Computed values

- Ti-V compound TiV2 (P63/mmc, hexagonal): DFT (r2SCAN) field gradient Vzz (Ti) -0.26 ×10²¹ V/m², field gradient's asymmetry (Ti) 0.00, quadrupole coupling size (Ti) 1.57 MHz, highest NQR line (Ti) 0.337 MHz
- potassium silver arsenide K2AgAs (Cmcm, orthorhombic), hole transport: r2SCAN with spin–orbit coupling Seebeck coefficient at 900 K (doping 1e+18 per cm³) 807 μV/K, Seebeck coefficient at 900 K (doping 1e+19 per cm³) 617 μV/K, Seebeck coefficient at 900 K (doping 1e+20 per cm³) 419 μV/K, Seebeck coefficient at 900 K (doping 1e+21 per cm³) 225 μV/K
- MgCoO(PO4) (P-1): r2SCAN+U nearest neighbours (P–O) 1.53 Å, nearest neighbours (Co–O) 1.79 Å, nearest neighbours (Mg–O) 1.99 Å
- lanthanum manganese rhodium silicide LaMnRhSi2 (I-4m2, tetragonal): DFT (r2SCAN) resistivity times mean free path along worst axis 36.4 ×10⁻¹⁶ Ω m²